| Crystal | Space group | Theory | Result | expt. |
|---|---|---|---|---|
| magnesium beryllium selenide MgBe₂Se₃ | Cc | DFT (r2SCAN) | energy above the convex hull 51 meV per atom; cohesion energy 3.88 eV per atom; mass density 3.88 g/cc | - |
| K₂Ag₂SiS₄ | Fddd | DFT (r2SCAN) | energy above the convex hull 0.0 meV per atom; cohesion energy 3.58 eV per atom; mass density 3.39 g/cc | - |
| barium strontium titanium oxide BaSr₂TiO₅ | Immm | DFT (r2SCAN) | energy above the convex hull 29 meV per atom; cohesion energy 5.94 eV per atom; mass density 5.37 g/cc | - |
| Ba₃ThSe₅S₂ | Imm2 | r²SCAN+rVV10 | energy above the convex hull 33 meV per atom; cohesion energy 4.92 eV per atom; mass density 5.41 g/cc; energy of formation including the spin-orbit interaction -1.946 eV per atom | - |
| Hg₂CdSe₂S | Cmc2₁ | r²SCAN+rVV10 | energy above the convex hull 39 meV per atom; cohesion energy 2.27 eV per atom; mass density 7.05 g/cc; energy of formation including the spin-orbit interaction -0.400 eV per atom | - |
| calcium titanium tin oxide CaTi₂SnO₆ | Amm2 | DFT (r2SCAN) | energy above the convex hull 39 meV per atom; cohesion energy 6.14 eV per atom; mass density 4.54 g/cc; energy of formation including the spin-orbit interaction -2.966 eV per atom | - |
| Sr2Pb(OH)8 | P21/c | DFT (r2SCAN) | energy above the convex hull 0.0 meV per atom; cohesion energy 4.07 eV per atom; mass density 4.47 g/cc; energy of formation including the spin-orbit interaction -1.541 eV per atom | - |
| sodium samarium thulium sulfide Na₄Sm₃TmS₈ | R3̄m | DFT (r2SCAN) | energy above the convex hull 4 meV per atom; mass density 4.32 g/cc | - |
| thallium indium aluminum sulfide Tl₂InAlS₄ | Pmn2₁ | r²SCAN+rVV10 | energy above the convex hull 68 meV per atom; cohesion energy 3.74 eV per atom; mass density 5.07 g/cc; energy of formation including the spin-orbit interaction -0.777 eV per atom | - |
| potassium indium uranium bromide K₂InUBr₆ | C2/m | r²SCAN+U | energy above the convex hull 60 meV per atom; mass density 3.80 g/cc | - |
| CeSbTe | Pnma | r²SCAN+rVV10 | energy above the convex hull 0.0 meV per atom; cohesion energy 4.61 eV per atom; mass density 7.19 g/cc; energy of formation including the spin-orbit interaction -1.387 eV per atom | - |
| LaRhTeO₆ | P3̄1c | DFT (r2SCAN) | energy above the convex hull 0.0 meV per atom; cohesion energy 5.10 eV per atom; mass density 6.26 g/cc; energy of formation including the spin-orbit interaction -1.906 eV per atom | - |
| potassium cerium nickel sulfide KCeNiS₃ | Cmcm | DFT (r2SCAN) | energy above the convex hull 40 meV per atom; cohesion energy 4.62 eV per atom; mass density 3.82 g/cc | - |
| calcium titanium iridium oxide CaTi₂IrO₈ | Cmmm | DFT (r2SCAN) | energy above the convex hull 105 meV per atom; cohesion energy 5.85 eV per atom; mass density 5.53 g/cc; energy of formation including the spin-orbit interaction -2.417 eV per atom | - |
| (NH3OH)Cl | P21/c | r²SCAN+rVV10 | energy above the convex hull 230 meV per atom; cohesion energy 3.21 eV per atom; mass density 1.76 g/cc | density = 1.67 g/cm³ |
| cesium barium neptunium selenide Cs₂BaNpSe₄ | P2/m | r²SCAN+rVV10 | energy above the convex hull 16 meV per atom; cohesion energy 4.22 eV per atom; mass density 5.45 g/cc; energy of formation including the spin-orbit interaction -1.789 eV per atom | - |
| CsWCl6 | C2/c | r²SCAN+U+rVV10 | energy above the convex hull 0.0 meV per atom; mass density 3.95 g/cc | density = 3.82 g/cm³ (single crystal) |
| K₂GeSe₃ | C2/m | r²SCAN+rVV10 | energy above the convex hull 5 meV per atom; cohesion energy 3.34 eV per atom; mass density 3.46 g/cc | K2GeSe3 (triclinic, P-1): density = 3.48 g/cm³ (directly measured density) |
| C20H23N3O6S2 | P1 | r²SCAN+rVV10 | energy above the convex hull 264 meV per atom; cohesion energy 4.75 eV per atom; mass density 1.51 g/cc | - |
| SrAl₂Ge₂O₈ | P3̄ | DFT (r2SCAN) | energy above the convex hull 12 meV per atom; cohesion energy 5.70 eV per atom; mass density 3.63 g/cc | - |
| SiOF₂ | Pbcm | r²SCAN+rVV10 | energy above the convex hull 11 meV per atom; cohesion energy 5.64 eV per atom; mass density 2.63 g/cc | - |
| KBi(CO₃)₂ | C2/c | DFT (r2SCAN) | energy above the convex hull 0.0 meV per atom; cohesion energy 5.14 eV per atom; mass density 4.39 g/cc; energy of formation including the spin-orbit interaction -1.542 eV per atom | - |
| Cs₂PuO₂(OH)₂ | P1̄ | DFT (r2SCAN) | energy above the convex hull 93 meV per atom; cohesion energy 4.33 eV per atom; mass density 5.98 g/cc; energy of formation including the spin-orbit interaction -2.050 eV per atom | - |
| cesium cobalt protactinium oxide Cs₂Co₂PaO₆ | P2₁/m | r²SCAN+U | energy above the convex hull 79 meV per atom; mass density 5.64 g/cc; energy of formation including the spin-orbit interaction -2.209 eV per atom | - |
| Y₆CdSi₂S₁₄ | P3 | DFT (r2SCAN) | energy above the convex hull 10 meV per atom; cohesion energy 5.16 eV per atom; mass density 3.95 g/cc | - |
| NaSi₂O₄(OH)·H₂O | Fdd2 | DFT (r2SCAN) | energy above the convex hull 0.0 meV per atom; cohesion energy 5.05 eV per atom; mass density 2.29 g/cc | density = 2.264 g/cm³ (grumantite, from X-ray cell) |
| copper aluminum selenide CuAl₅Se₈ | F4̄3m | DFT (r2SCAN) | energy above the convex hull 30 meV per atom; cohesion energy 3.91 eV per atom; mass density 4.70 g/cc | - |
| rubidium barium manganese fluoride RbBa₂Mn₂F₁₁ | I4/mmm | r²SCAN+U | energy above the convex hull 17 meV per atom; mass density 4.18 g/cc | - |
| barium strontium manganese oxide Ba₄SrMn₂O₉ | P321 | r²SCAN+U | energy above the convex hull 0.0 meV per atom; mass density 5.93 g/cc | - |
| cesium lanthanum osmium bromide Cs₄La₆OsBr₁₃ | P1̄ | r²SCAN+rVV10 | energy above the convex hull 0.0 meV per atom; cohesion energy 4.27 eV per atom; mass density 4.67 g/cc; energy of formation including the spin-orbit interaction -1.923 eV per atom | - |
| potassium magnesium vanadium chloride KMgVCl₆ | C2/c | r²SCAN+U+rVV10 | energy above the convex hull 8 meV per atom; mass density 2.31 g/cc | - |
| Sr2FeNbO6 | P21/c | r²SCAN+U | energy above the convex hull 0.0 meV per atom; mass density 5.57 g/cc | - |